revPBE predicts that perovskite YbFeO₃ has a volume of the conventional unit cell (20 atoms) of 227.2 Å³ and a volume per atom of 11.36 Å³.
r2SCAN+rVV10 predicts that Ba₂CeCdSe₅ (Cmc2₁, #36) has a volume of the conventional unit cell (36 atoms) of 1075 Å³.
r²SCAN gives Sr2Zn2In (C2/c) a volume of the conventional unit cell of 551.0 Å³, a number of atoms in the cell of 20 and a volume per atom of 27.55 Å³.
r²SCAN gives Rb₂LiYbF₆ (Fm3̄m, #225) a volume of the conventional unit cell of 609.2 Å³ and a number of formula units Z of 4.
HSE06 predicts that Rb₂HgF₄ (P4/mmm, #123) has a volume of the conventional unit cell (Z = 1) of 131.8 Å³ and a volume per atom of 18.83 Å³.
r²SCAN predicts that La₂YSnC (P4/mmm, #123) has a volume of the conventional unit cell of 134.5 Å³ and a number of atoms in the cell of 5.
rev-vdW-DF2 gives HfTiN₂Cl₂ (P2₁/m, #11) a volume of the conventional unit cell of 215.5 Å³ and a number of formula units Z of 2.
r²SCAN gives Mg₅AuIn (P4/mmm, #123) a volume of the conventional unit cell of 151.5 Å³, a number of atoms in the cell of 7 and a volume per atom of 21.65 Å³.
r²SCAN predicts that Ti2Mn2C3 (C2/m) has a volume of the conventional unit cell of 148.0 Å³ and a number of formula units Z of 2.
MS2 predicts that MgZn₂O₃ (I4/mmm, #139) has a volume of the conventional unit cell (12 atoms) of 115.2 Å³.
PBE gives Au₂Pb (Fd3̄m, #227) a volume of the conventional unit cell (Z = 8) of 538.1 Å³.
PET-OMAD-S (machine-learned potential) gives Ga₆NP₄As (P3m1, #156) a volume of the conventional unit cell (12 atoms) of 227.9 Å³.
r²SCAN predicts that Bi2Mn5O12 (R-3) has a volume of the conventional unit cell (hexagonal axes, Z = 3) of 715.9 Å³.
PET-MAD-S 1.6 (machine-learned potential) gives Ba₂Cu₂PAs (P6̄m2, #187) a volume of the conventional unit cell of 145.4 Å³ and a number of formula units Z of 1.
MACE-MPA-0 (machine-learned potential) predicts that MgZr₃O (Pm3̄m, #221) has a volume of the conventional unit cell of 92.74 Å³, a number of atoms in the cell of 5 and a volume per atom of 18.55 Å³.
r²SCAN predicts that AgInTe₂ (P4̄m2, #115) has a volume of the conventional unit cell of 136.2 Å³, a number of formula units Z of 1 and a volume per atom of 34.04 Å³.
LDA gives Pb₃Ga₅ (C222, #21) a volume of the conventional unit cell (Z = 2) of 355.8 Å³.
PBEsol gives Ti₃AuAl₂ (P4/mmm, #123) a volume of the conventional unit cell (6 atoms) of 95.37 Å³.
r2SCAN+rVV10 gives ZnTiSb₂O₆ (R3, #146) a volume of the conventional unit cell (hexagonal axes, 30 atoms) of 450.6 Å³.
SCAN gives AgPt (P4/nmm, #129) a volume of the conventional unit cell (4 atoms) of 62.92 Å³.
PBEsol gives K₂ScCl₅ (P4/mmm, #123) a volume of the conventional unit cell (8 atoms) of 243.3 Å³.
optB88-vdW predicts that ZrPt2Se3Te3 (P3m1) has a volume of the conventional unit cell (9 atoms) of 232.2 Å³.
PBEsol gives MgSiO₃ (C2/m, #12) a volume of the conventional unit cell (20 atoms) of 200.8 Å³.
r²SCAN predicts that KNb₃O₆(SeO₃)₂ (Pbcm, #57) has a volume of the conventional unit cell (Z = 4) of 1026 Å³.